First-principles data

[PBEsol] BeHg3S2Se2 [R3m]: unit cell volume (hexagonal axes, Z = 3) = 577.9 Å³
[r²SCAN+rVV10] Ba(SeH)2 [P212121]: unit cell volume (20 atoms) = 505.0 Å³
[LDA] B1 AlAs: unit cell volume (Z = 4) = 143.4 Å³
[HSE06] HfZr2VN4 [P3m1]: unit cell volume (Z = 1) = 87.54 Å³
[PBEsol] Ba2CaB6O12 [R-3]: unit cell volume (hexagonal axes, 63 atoms) = 776.2 Å³
[PBE+D3] CsCl-type CsBr: unit cell volume = 79.70 Å³, number of atoms in the cell = 2
[r²SCAN+rVV10] Ca2MgAl [Fm-3m]: unit cell volume = 440.8 Å³, number of formula units Z = 4, volume per atom = 27.55 Å³
[r2SCAN] Na3Cr2H9 [R3m]: unit cell volume (hexagonal axes) = 461.6 Å³, number of formula units Z = 3, volume per atom = 10.99 Å³
[PBEsol] cubic BaTiO3 [Pm-3m]: unit cell volume (Z = 1) = 62.56 Å³
[HSE06] Ta3NbCo2 [Fmm2]: unit cell volume = 365.4 Å³, number of atoms in the cell = 24
[PET-OMat-S (machine-learned potential)] Ti2ZrPd4Ge2Si2 [Immm]: unit cell volume = 350.1 Å³, number of formula units Z = 2
[PBE+U] ZrGe2S2O4 [P1]: unit cell volume = 162.8 Å³, number of atoms in the cell = 9
[MACE-MPA-0 (machine-learned potential)] HfSn3S7Se [R3m]: unit cell volume (hexagonal axes, 36 atoms) = 880.8 Å³, volume per atom = 24.47 Å³
[PBE] In6P4SbAs [C2]: unit cell volume (Z = 2) = 683.6 Å³
[LDA] CuInI4 [P-3m1]: unit cell volume (12 atoms) = 369.3 Å³
[PET-OMat-S (machine-learned potential)] Al6PAs5 [P3m1]: unit cell volume = 277.0 Å³, number of formula units Z = 1
[SevenNet-l3i5 (machine-learned potential)] 2H-SiC: unit cell volume (Z = 2) = 42.00 Å³, volume per atom = 10.50 Å³
[PBE] IrCuAl2 [P4/mmm]: unit cell volume = 54.45 Å³, number of formula units Z = 1, volume per atom = 13.61 Å³
[PW91] AuIn3 [C2/m]: unit cell volume (Z = 2) = 204.3 Å³
[r2SCAN] LaPdGe [I41md]: unit cell volume (Z = 4) = 277.9 Å³
[r2SCAN] Mg2TiTa3O12 [Cmm2]: unit cell volume (36 atoms) = 405.7 Å³, volume per atom = 11.27 Å³
[r2SCAN] Cs2Ba2BiSb [P-4m2]: unit cell volume (Z = 2) = 648.5 Å³
[PET-OMAD-S (machine-learned potential)] Ta4MoC5 [C2/m]: unit cell volume (Z = 2) = 216.2 Å³, volume per atom = 10.81 Å³
[MACE-MPA-0 (machine-learned potential)] NaMg2AlSeS3 [Cm]: unit cell volume (Z = 2) = 384.8 Å³
[PBE] WMo2Ni2 [C2/m]: unit cell volume = 139.5 Å³, number of formula units Z = 2
[r²SCAN+rVV10] TaSb [P-6m2]: unit cell volume (Z = 1) = 41.58 Å³
[LDA] TiNbCr4 [F-43m]: unit cell volume (Z = 4) = 308.8 Å³
[HSE06] Sr3AlO [Pm-3m]: unit cell volume = 138.2 Å³, number of atoms in the cell = 5, volume per atom = 27.64 Å³
[r2SCAN] La3B2C2N2 [C2/m]: unit cell volume (Z = 2) = 286.2 Å³
[r2SCAN] ScTlGeBr6 [P312]: unit cell volume (9 atoms) = 311.2 Å³
[PET-OMat-S (machine-learned potential)] CoCuAl [P3m1]: unit cell volume = 75.97 Å³, number of formula units Z = 2, volume per atom = 12.66 Å³
[SevenNet-0 (machine-learned potential)] BaSiP2O8 [C2/m]: unit cell volume = 311.6 Å³, number of atoms in the cell = 24